Computed values

Y$_3$Rh$_5$B$_2$ in No. 127
functional: DFT (r2SCAN)
energy above hull: 10 meV/atom
cohesive energy: 6.02 eV/atom
states at Fermi level: 0.35 per eV per atom
unenhanced Sommerfeld coefficient: 8.3 mJ/(mol K²)
density: 8.56 g/cm³

HgCdOSe in No. 29
functional: DFT (r2SCAN)
energy above hull: 127 meV/atom
cohesive energy: 2.36 eV/atom
states at Fermi level: 0.009 per eV per atom
unenhanced Sommerfeld coefficient: 0.08 mJ/(mol K²)
density: 7.89 g/cm³
formation energy with spin-orbit coupling: -0.635 eV/atom

Ag2PSe5 in P1
functional: r²SCAN+rVV10
energy above hull: 114 meV/atom
cohesive energy: 2.93 eV/atom
states at Fermi level: 0.32 per eV per atom
unenhanced Sommerfeld coefficient: 6.00 mJ/(mol K²)
density: 5.43 g/cm³

YAgIn in No. 189
functional: DFT (r2SCAN)
energy above hull: 0.0 meV/atom
cohesive energy: 3.64 eV/atom
states at Fermi level: 0.39 per eV per atom
unenhanced Sommerfeld coefficient: 2.76 mJ/(mol K²)
density: 7.45 g/cm³

MgYScNi$_2$ in No. 119
functional: PBEsol+DMFT
electronic heat capacity coefficient γ: 10.765 mJ/(mol K²)

Hf$_2$TiO$_6$ in No. 14
functional: r²SCAN, harmonic
ratio of the lowest phonon gap's upper edge to its lower (1 if there is no gap) by r2SCAN: 1
zero-point energy by r2SCAN: 70.4 meV per atom
vibrational entropy at 298 K by r2SCAN: 162.9 J/(mol K)

AgSeS in No. 10
functional: DFT (r2SCAN)
energy above hull: 43 meV/atom
cohesive energy: 2.83 eV/atom
states at Fermi level: 0.46 per eV per atom
unenhanced Sommerfeld coefficient: 3.30 mJ/(mol K²)
density: 5.24 g/cm³

Ta$_2$VSe$_4$ in No. 12
functional: DFT (r2SCAN)
energy above hull: 36 meV/atom
cohesive energy: 5.33 eV/atom
states at Fermi level: 0.39 per eV per atom
unenhanced Sommerfeld coefficient: 6.51 mJ/(mol K²)
density: 8.76 g/cm³
formation energy with spin-orbit coupling: -0.945 eV/atom

CaYBiSe$_4$ in No. 10
functional: r²SCAN+rVV10
isochoric heat capacity (50 K): 70.0 J/(mol K)
isochoric heat capacity (100 K): 130.2 J/(mol K)
isochoric heat capacity (200 K): 161.0 J/(mol K)
isochoric heat capacity (298 K): 168.7 J/(mol K)
isochoric heat capacity (600 K): 172.9 J/(mol K)
isochoric heat capacity (1000 K): 174.3 J/(mol K)

Ag$_5$Au$_2$Bi in No. 71
functional: DFT (r2SCAN)
energy above hull: 105 meV/atom
cohesive energy: 2.88 eV/atom
states at Fermi level: 0.28 per eV per atom
unenhanced Sommerfeld coefficient: 5.36 mJ/(mol K²)
density: 12.33 g/cm³
formation energy with spin-orbit coupling: 0.065 eV/atom

CuZn$_2$AlTe$_4$ in No. 121
functional: r²SCAN+rVV10, harmonic
ratio of the lowest phonon gap's upper edge to its lower (1 if there is no gap) by r2SCAN: 1.05
zero-point energy by r2SCAN: 26.9 meV per atom
vibrational entropy at 298 K by r2SCAN: 310.4 J/(mol K)

amorphous C-Si-H (46 at.% Si and 7 at.% H, balance C, density 2.418 g/cm³)
functional: r²SCAN+rVV10
remark: a learned potential made the glass; the glass is under strong stress
vibrational entropy at 300 K: 1.29 k_B per atom
zero-point energy: 108 meV/atom

NbPt$_3$ in No. 221
functional: PBEsol+DMFT
electronic heat capacity coefficient γ: 17.304 mJ/(mol K²)

LaNi$_4$Au$_8$ in No. 139
functional: DFT (r2SCAN)
energy above hull: 42 meV/atom
cohesive energy: 4.06 eV/atom
states at Fermi level: 0.49 per eV per atom
unenhanced Sommerfeld coefficient: 15.1 mJ/(mol K²)
density: 14.98 g/cm³
formation energy with spin-orbit coupling: -0.232 eV/atom

CaLa3Pd12 in P4/mmm
functional: DFT (r2SCAN)
energy above hull: 16 meV/atom
cohesive energy: 4.69 eV/atom
states at Fermi level: 0.27 per eV per atom
unenhanced Sommerfeld coefficient: 10.2 mJ/(mol K²)
density: 9.89 g/cm³

MgCrRh$_{14}$ in No. 123
functional: DFT (r2SCAN)
energy above hull: 25 meV/atom
cohesive energy: 5.17 eV/atom
states at Fermi level: 1.03 per eV per atom
unenhanced Sommerfeld coefficient: 39.0 mJ/(mol K²)
density: 11.41 g/cm³